With r2SCAN, we obtain for Sc2SeSi (space group R-3m) a minimum Sc–Si interatomic distance of 2.69 Å and a minimum Sc–Se interatomic distance of 2.80 Å.

Calculations on LiNp3Rb2S8 (space group P1) with r²SCAN+rVV10 yield a minimum Np–S interatomic distance of 2.56 Å, a minimum Li–S interatomic distance of 2.67 Å and a minimum Rb–S interatomic distance of 3.28 Å.